Computed values

Compound	Space group	Method	Result
Al4Ga5	I4/mmm	r2SCAN	N_4s(EF) of Ga in states/(eV·Ga atom) 0.13; N_4p(EF) of Ga in states/(eV·Ga atom) 0.25; N_3p(EF) of Al in states/(eV·Al atom) 0.22
Al3La2Ge	R-3m	r2SCAN	N_5d(EF) of La in states/(eV·La atom) 0.70; N_4f(EF) of La in states/(eV·La atom) 0.10; N_3p(EF) of Al in states/(eV·Al atom) 0.19; N_4s(EF) of Ge in states/(eV·Ge atom) 0.067; N_4p(EF) of Ge in states/(eV·Ge atom) 0.19